Computed values

1. Ra2CuWO6 in No. 139: r²SCAN+U average spin moment per Cu atom including induced moments 1 Bohr magnetons
2. ScTi2Ni2 in No. 127: r²SCAN average spin moment per Sc atom including induced moments 0.57 Bohr magnetons
3. MgMn2(PO4)2 in No. 38: r²SCAN+U average spin moment per Mn atom including induced moments 5 Bohr magnetons
4. Ni3CoF8 in No. 21: r²SCAN+U average spin moment per Co atom including induced moments 3 Bohr magnetons
5. Co2NiZnC in No. 123: r²SCAN (remark: With all its spins parallel, the crystal lies 30 meV per spin above this order in r2SCAN, which is far more than in the model. So its spins don't follow the model, and none of these values can be relied on) average spin moment per Co atom including induced moments 1.48 Bohr magnetons
6. Sr6ZnRu2O12 in No. 12: r²SCAN average spin moment per Ru atom including induced moments 2.76 Bohr magnetons
7. CuSO4 in No. 50: r²SCAN+U+rVV10 average spin moment per Cu atom including induced moments 1 Bohr magnetons
8. Heusler Fe2TiSn: r²SCAN average spin moment per Fe atom including induced moments 1.37 Bohr magnetons